First-principles data

Calculations on SnWO3 in P21/c with r2SCAN+rVV10 yield a unit cell volume of 855.6 Å³, a number of formula units Z of 12 and a volume per atom of 14.26 Å³.
Calculations on orthorhombic Cl6NS2Sb in Immm with PET-OMat-S+D3(BJ) (machine-learned potential) yield a unit cell volume of 508.6 Å³, a number of atoms in the cell of 20 and a volume per atom of 25.43 Å³.
Calculations on tetragonal C4Mo3Zr in I4/mmm with GAM yield a unit cell volume (16 atoms) of 171.3 Å³.
With DFT-r2SCAN, we obtain for tetragonal In4Sr9 in I4/m a unit cell volume of 1044 Å³ and a number of atoms in the cell of 26.
Calculations on tetragonal CuPt5 in P4/mmm with DFT-r2SCAN yield a unit cell volume of 88.09 Å³ and a number of atoms in the cell of 6.
With DFT-PBE, we obtain for hexagonal AgRbTe in P6_3/mmc a unit cell volume (6 atoms) of 214.9 Å³ and a volume per atom of 35.82 Å³.
With PET-OMat-S (machine-learned potential), we obtain for monoclinic BiGe2S5Sb in Cm a unit cell volume (18 atoms) of 460.1 Å³ and a volume per atom of 25.56 Å³.
Calculations on Ag2MnPbTe4 in I-42m with DFT-r2SCAN yield a unit cell volume of 538.6 Å³ and a number of formula units Z of 2.
With DFT-PBEsol, we obtain for cubic VW3 in Fm-3m a unit cell volume (16 atoms) of 240.2 Å³ and a volume per atom of 15.01 Å³.
Calculations on vacancy-ordered double perovskite Rb2SnBr6 in Fm-3m with DFT-PBEsol yield a unit cell volume (Z = 4) of 1205 Å³ and a volume per atom of 33.47 Å³.
Calculations on rhombohedral Hg2Pb3SSe4 in R3m with DFT-r2SCAN yield a unit cell volume (hexagonal axes) of 1022 Å³ and a number of formula units Z of 3.
Calculations on rhombohedral N2Ta3 in R-3c with vdW-DF3-opt2 yield a unit cell volume (hexagonal axes, 30 atoms) of 368.1 Å³.
Calculations on cubic GeTi in F-43m with PET-MAD-S 1.6 (machine-learned potential) yield a unit cell volume (Z = 4) of 196.3 Å³.
Calculations on triclinic Ag(C4H6N2S)(NO3) in P-1 with r2SCAN+rVV10 yield a unit cell volume (Z = 2) of 375.1 Å³.
With HSEsol, we obtain for tetragonal GaIn2Zr in I4/mmm a unit cell volume of 159.9 Å³ and a number of atoms in the cell of 8.
With r2SCAN+U, we obtain for PbMg7Mo16O32 in I-42m a unit cell volume (Z = 2) of 1383 Å³.
With DFT-r2SCAN, we obtain for monoclinic Al4As3In2P2Sb in Cm a unit cell volume (24 atoms) of 594.2 Å³.
With PET-MAD-S 1.6+D3(BJ) (machine-learned potential), we obtain for monoclinic CdO2Sn in P2_1/m a unit cell volume of 133.6 Å³ and a number of atoms in the cell of 8.
With DFT-PBE, we obtain for monoclinic CrHf2Sb2Ta3 in Pm a unit cell volume of 150.9 Å³ and a number of formula units Z of 1.
With DFT (LDA), we obtain for tetragonal AgGaHg2Se4 in I-42m a unit cell volume (16 atoms) of 410.3 Å³ and a volume per atom of 25.65 Å³.
Calculations on Ir3Ga in Cmmm with DFT-PBEsol yield a unit cell volume (Z = 2) of 112.2 Å³ and a volume per atom of 14.03 Å³.
With SevenNet-0 (machine-learned potential), we obtain for HfCu3 in Pm-3m a unit cell volume of 58.60 Å³ and a number of atoms in the cell of 4.
Calculations on monoclinic O6SrTa2 in C2/m with PET-OMat-S (machine-learned potential) yield a unit cell volume (18 atoms) of 273.0 Å³.
Calculations on orthorhombic Ca2CdO3 in Cmcm with DFT-HSE06 yield a unit cell volume (24 atoms) of 383.8 Å³.